Computed values

| Compound | Symmetry | System | Theory | Result | lab value |
|---|---|---|---|---|---|
| Ba6BiP3 | P21/m | - | r²SCAN+rVV10 | ΔE(VB1–VB2) 0.06 eV | - |
| ZrTi2NiPd3As4 | Pm | - | r2SCAN | shortest Ni–As distance 2.39 Å; shortest Pd–As distance 2.44 Å; shortest Zr–As distance 2.60 Å; shortest Ti–As distance 2.62 Å | - |
| K2MgZn2Se4 | C2/m | - | r²SCAN+rVV10 | average volume per atom 24.6 Å³ per atom | - |
| K5AgO2Se | P4/mmm | - | r²SCAN+rVV10 | occupation n_3p per K atom 6.0; VBM-referenced center of mass of the occupied K 3p partial DOS -13.53 eV; occupation n_4d per Ag atom 9.6; VBM-referenced center of mass of the occupied Ag 4d partial DOS -3.51 eV; occupation n_2p per O atom 5.3; VBM-referenced center of mass of the occupied O 2p partial DOS -1.33 eV | - |
| MoPb2 | I4/mcm | - | PET-OMat-S (machine-learned potential) | C44 34.71 GPa; maximum phonon frequency at Γ (simulation cell) 172.8 cm⁻¹; Poisson's ratio νH in the Hill approximation 0.289; longitudinal wave velocity of the polycrystalline aggregate 3.530 km/s; isotropic aggregate VS 1.923 km/s; Debye characteristic temperature from elastic data 223.6 K | - |
| CaBe2Ge2-type ThNi2P2 | - | - | r2SCAN | DOS-weighted average of E − EF over occupied P 3p states -4.76 eV | - |
| Ca2Rh3Al | R-3m | - | r2SCAN | occupation n_4d per Rh atom 8.6; DOS-weighted average of E − EF over occupied Rh 4d states -2.02 eV; occupation n_3p per Al atom 2.3; DOS-weighted average of E − EF over occupied Al 3p states -2.80 eV | - |
| LiNbO3-type magnesium titanium trioxide | R3c | gold-for-titanium substitution, 1 in 8 | WC | total magnetic moment per cell 1 μ_B; maximum local spin moment 0.350 μ_B | - |
| Se | C2/c | at 8 GPa | PBEsol+D3 | calculated band-gap energy 0.00 eV | Se (hexagonal, P3121) at ambient pressure: band gap = 1.77 eV |
| In2Ta3Se6 | P-6m2 | - | r²SCAN+rVV10 | free-carrier plasma energy without interband screening 1.87 eV; minimum Drude plasma frequency over polarization directions 1.28 eV; lowest plasmon energy ħω_pl 19.86 eV; solar absorptance αs (opaque) 60 %; visible transmittance T_vis at a film thickness of 10 nm 38 %; width of the energy range where the principal components of Re ε differ in sign 0.00 eV | - |
| La2Ir3Ga | R-3m | - | r2SCAN | calculated band-gap energy 0.00 eV | - |
| Ag2Sc2HfS6 | P-31m | negative charge carriers (e⁻) | HSE06 with spin–orbit coupling | (S²σ/τ)_max at T = 300 K 15 ×10¹⁰ W/(m K² s); (S²σ/τ)_max at T = 600 K 36 ×10¹⁰ W/(m K² s); (S²σ/τ)_max at T = 900 K 58 ×10¹⁰ W/(m K² s) | - |
| MgVSn4 | I4/mcm | - | r2SCAN | average Mg Bader charge 1.55 e; average V Bader charge 0.49 e; average Sn Bader charge -0.51 e | - |
| Hf3TiSb2 | Immm | (101) surface, ending in Hf over Ti | r2SCAN | work function 3.13 eV | - |
| La3AsTe6 | Cmc21 | - | r²SCAN+rVV10 | average volume per atom 36.1 Å³ per atom | - |
| lead bromide fluoride | P4/nmm | - | optB86b-vdW | C33 46.7 GPa; C44 20.8 GPa; C66 30.6 GPa | - |